Calculated properties

| Crystal | Symmetry | Functional | Result |
|---|---|---|---|
| hilgardite-type Sr₂B₅O₉Cl | - | DFT-r2SCAN | average Bader volume per Sr atom 17.4 Å3; average Bader volume per B atom 1.4 Å3; average Bader volume per O atom 14.4 Å3; average Bader volume per Cl atom 33.5 Å3 |
| Ca₂Pd₄GeP₃ | P4̄m2 | DFT-r2SCAN | average Bader volume per Ca atom 13.3 Å3; average Bader volume per Pd atom 18.8 Å3; average Bader volume per Ge atom 16.9 Å3; average Bader volume per P atom 18.7 Å3 |
| AgAu₁₄Ga | Amm2 | DFT-r2SCAN | average Bader volume per Ag atom 15.4 Å3; average Bader volume per Au atom 17.9 Å3; average Bader volume per Ga atom 13.3 Å3 |
| VMnGa | P6₃/mmc | DFT-r2SCAN | average Bader volume per V atom 12.1 Å3; average Bader volume per Mn atom 13.5 Å3; average Bader volume per Ga atom 17.1 Å3 |
| Sc₂TiPt₂In₃ | Amm2 | DFT-r2SCAN | average Bader volume per Sc atom 11.0 Å3; average Bader volume per Ti atom 11.2 Å3; average Bader volume per Pt atom 25.5 Å3; average Bader volume per In atom 23.9 Å3 |
| CaYRh2Ga | Imm2 | DFT-r2SCAN | average Bader volume per Ca atom 13.3 Å3; average Bader volume per Y atom 16.4 Å3; average Bader volume per Rh atom 25.9 Å3; average Bader volume per Ga atom 18.8 Å3 |
| Ba₄Ru₃PoO₁₂ | C2/m | DFT-r2SCAN | average Bader volume per Ba atom 22.9 Å3; average Bader volume per Ru atom 10.5 Å3; average Bader volume per Po atom 14.3 Å3; average Bader volume per O atom 13.0 Å3 |
| ZrAu₆In | Pmm2 | DFT-r2SCAN | average Bader volume per Zr atom 13.0 Å3; average Bader volume per Au atom 19.7 Å3; average Bader volume per In atom 15.1 Å3 |
| trirutile-type LiV₂F₆ | - | r2SCAN+U | average Bader volume per Li atom 3.0 Å3; average Bader volume per V atom 8.9 Å3; average Bader volume per F atom 13.4 Å3 |
| Sc2NiAg | P4/mmm | DFT-r2SCAN | average Bader volume per Sc atom 11.5 Å3; average Bader volume per Ni atom 22.0 Å3; average Bader volume per Ag atom 25.8 Å3 |
| post-titanite CaGe₂O₅ | - | DFT-r2SCAN | average Bader volume per Ca atom 11.1 Å3; average Bader volume per Ge atom 6.6 Å3; average Bader volume per O atom 12.5 Å3 |
| Zr₃Si | I4/mmm | DFT-r2SCAN | average Bader volume per Zr atom 18.4 Å3; average Bader volume per Si atom 25.8 Å3 |
| Ba4SrF10 | I4/m | DFT-r2SCAN | average Bader volume per Ba atom 24.0 Å3; average Bader volume per Sr atom 17.1 Å3; average Bader volume per F atom 16.4 Å3 |
| C₃₀H₃₆N₂O₂ | P1̄ | r2SCAN+rVV10 | average Bader volume per C atom 9.3 Å3; average Bader volume per H atom 6.3 Å3; average Bader volume per O atom 17.5 Å3; average Bader volume per N atom 13.3 Å3 |
| Al₃(PO₄)₂F₃·7H₂O | P1̄ | r2SCAN+rVV10 | average Bader volume per Al atom 3.1 Å3; average Bader volume per H atom 1.6 Å3; average Bader volume per P atom 2.7 Å3; average Bader volume per O atom 15.6 Å3; average Bader volume per F atom 13.5 Å3 |
| Hf₂ZrInC | P4/mmm | DFT-r2SCAN | average Bader volume per Hf atom 16.4 Å3; average Bader volume per Zr atom 15.7 Å3; average Bader volume per In atom 29.4 Å3; average Bader volume per C atom 14.6 Å3 |
| Ti₅Ag | Cmmm | DFT-r2SCAN | average Bader volume per Ag atom 26.3 Å3 |
| Na₂TlYF₈ | Pmmm | DFT-r2SCAN | average Bader volume per Na atom 7.9 Å3; average Bader volume per Tl atom 14.3 Å3; average Bader volume per Y atom 11.9 Å3; average Bader volume per F atom 14.1 Å3 |
| pyrochlore Y₂Rh₂O₇ | - | DFT-r2SCAN | average Bader volume per Y atom 12.0 Å3; average Bader volume per Rh atom 11.2 Å3; average Bader volume per O atom 11.9 Å3 |
| Cu₄Au₄Ga | I4/mmm | DFT-r2SCAN | average Bader volume per Cu atom 11.8 Å3; average Bader volume per Au atom 18.5 Å3; average Bader volume per Ga atom 11.6 Å3 |
| YGa2Sn | P4/mmm | DFT-r2SCAN | average Bader volume per Y atom 15.9 Å3; average Bader volume per Ga atom 21.6 Å3; average Bader volume per Sn atom 26.6 Å3 |
| Rb₂Li₂ThTe₄ | C2/m | r2SCAN+rVV10 | average Bader volume per Rb atom 30.3 Å3; average Bader volume per Li atom 4.0 Å3; average Bader volume per Th atom 24.1 Å3; average Bader volume per Te atom 53.6 Å3 |
| strontium hydrogen selenite | P1̄ | r2SCAN+rVV10 | average Bader volume per Sr atom 16.6 Å3; average Bader volume per H atom 1.6 Å3; average Bader volume per Se atom 16.6 Å3; average Bader volume per O atom 15.7 Å3 |
| YbRhGe | Pnma | DFT-r2SCAN | average Bader volume per Yb atom 15.4 Å3; average Bader volume per Rh atom 21.0 Å3; average Bader volume per Ge atom 18.7 Å3 |
| ordered Sr₀.₅Ca₀.₅Ag | Amm2 | DFT-r2SCAN | average Bader volume per Sr atom 22.2 Å3; average Bader volume per Ca atom 17.4 Å3; average Bader volume per Ag atom 38.7 Å3 |
| Ca3CdS4 | P4/mmm | DFT-r2SCAN | average Bader volume per Ca atom 13.1 Å3; average Bader volume per Cd atom 17.6 Å3; average Bader volume per S atom 30.6 Å3 |
| Mg2AlSn | I4/mmm | DFT-r2SCAN | average Bader volume per Mg atom 7.2 Å3; average Bader volume per Al atom 29.7 Å3; average Bader volume per Sn atom 39.5 Å3 |
| In₃Se | Imm2 | r2SCAN+rVV10 | average Bader volume per In atom 25.6 Å3; average Bader volume per Se atom 29.8 Å3 |
| CaAgPdF₆ | C2/c | DFT-r2SCAN | average Bader volume per Ag atom 19.5 Å3; average Bader volume per Ca atom 12.3 Å3; average Bader volume per Pd atom 12.9 Å3; average Bader volume per F atom 15.1 Å3 |
| Ca₂Ag₄Ga₅ | Immm | DFT-r2SCAN | average Bader volume per Ca atom 14.4 Å3; average Bader volume per Ag atom 21.7 Å3; average Bader volume per Ga atom 21.0 Å3 |
| cupric molybdate | P2/c | r2SCAN+U | average Bader volume per Cu atom 8.9 Å3; average Bader volume per Mo atom 8.7 Å3; average Bader volume per O atom 11.9 Å3 |
| BaSrSn | Pnma | DFT-r2SCAN | average Bader volume per Ba atom 33.0 Å3; average Bader volume per Sr atom 25.9 Å3; average Bader volume per Sn atom 64.5 Å3 |